DFT results

r2SCAN run on CuV3O8 in P-1, no. 2, at 300 K finished: frequency below which heat is carried (50%) = 64 cm-1, frequency below which heat is carried (90%) = 217 cm-1
PBEsol run on Na2CdO2 in I4/mmm, no. 139 finished: long-wavelength refractive index (mean over directions) = 1.978
r2SCAN run on ScP3O9 in Cc, no. 9 finished: electron density of states mass = 9.2 m_e, effective density of conduction states at 300 K = 7.1e+20 per cm³, distance to the next conduction band = 0.00 eV, hole mass = 9.7 m_e, hole density of states mass = 11 m_e, effective density of valence states at 300 K = 8.6e+20 per cm³
r2SCAN run on Nb4Mo2Al3C3 in C2/c, no. 15 finished: volume = 14.1 Å³ per atom
r2SCAN+rVV10 run on K(110)/ZrO2(101) (tetragonal zirconia type) stack finished: spacing = 2.33 Å
BEEF-vdW run on Re3Ir in Pm-3m, on the lattice of Mn3Ir finished: elastic constant C44 = 534.5 GPa, Poisson's ratio (Hill average) = 0.312, longitudinal speed of sound in a polycrystal = 7.268 km/s, transverse speed of sound in a polycrystal = 3.799 km/s, elastic Debye temperature = 553.2 K
r2SCAN run on La2Pt3Ga4Al in P-4m2, no. 115 finished: electrons per atom (filled shells, Ga 4s) = 1.1, band centre from the Fermi level (filled shells, Ga 4s) = -6.76 eV, electrons per atom (filled shells, Ga 4p) = 2.2, band centre from the Fermi level (filled shells, Ga 4p) = -3.10 eV, electrons per atom (filled shells, Al 3p) = 2.1, band centre from the Fermi level (filled shells, Al 3p) = -3.54 eV
r2SCAN run on HfCoB4 in Pbam, no. 55 finished: plasma frequency = 2.88 eV, rms Fermi velocity = 2.99 ×10⁵ m/s, resistivity times mean free path = 19.4 ×10⁻¹⁶ Ω m², lowest plasma frequency = 2.30 eV, highest plasma frequency = 3.29 eV, resistivity times mean free path along best axis = 15.2 ×10⁻¹⁶ Ω m²
r2SCAN+D3(BJ)-ATM run on CaBiO3 in R3, no. 146, at 5 GPa finished: lowest optical phonon at the zone centre (negative if imaginary) = 108.3 cm⁻¹, mean electronic relative permittivity = 4.725, long-wavelength refractive index (mean over directions) = 2.174, birefringence (extraordinary less ordinary index) = -0.006
r2SCAN+rVV10 run on amorphous SiO2/Ta2O5-doped HfO2 (6.2 mol% SiO2 and 2.6 mol% Ta2O5) (remark: a learned potential made the glass) finished: harmonic heat capacity (500 K) = 0.331 J/(g K), harmonic heat capacity (600 K) = 0.343 J/(g K)
r2SCAN run on Zr3Ir2PdIn2Al in Amm2, no. 38 finished: elastic constant (C11) = 157 GPa, elastic constant (C12) = 117 GPa, elastic constant (C13) = 131 GPa, elastic constant (C22) = 249 GPa, elastic constant (C23) = 105 GPa, elastic constant (C33) = 252 GPa
r2SCAN run on Tl2MoO4 in C2, no. 5 finished: bulk modulus = 23 GPa
r2SCAN run on ordered ZnTe0.25Se0.5S0.25 in I-42m, no. 121 (remark: signs depend on the cell's orientation) finished: piezoelectric strain coefficient (d14) = -0.2 pC/N, piezoelectric strain coefficient (d36) = -0.4 pC/N
r2SCAN+rVV10 run on YBi2S4Cl in C2/m finished: volume = 24.2 Å³ per atom
PBEsol+SOC run on La2IrAu3Ge4 in P4mm, no. 99 finished: superconducting gap = 0.055 meV, London penetration depth = 58 nm, coherence length = 1600 nm, Sommerfeld coefficient with phonon enhancement = 12 mJ/(K² mol of formula units), states of both spins at Fermi level = 0.34 per eV per atom, plasma energy = 4.1 eV
r2SCAN+rVV10 shifted to the HSE06 gap run on Ca2(O2)Br3 in C2/m, no. 12 finished: onset of direct absorption at 1 per μm = 3.25 eV, theoretical onset above band gap = 0.09 eV, onset of direct absorption at 10 per μm = 7.12 eV, direct absorption at 589 nm = 0.00 per μm, efficiency of an ideal solar cell 0.5 μm thick by direct absorption = 2.4 %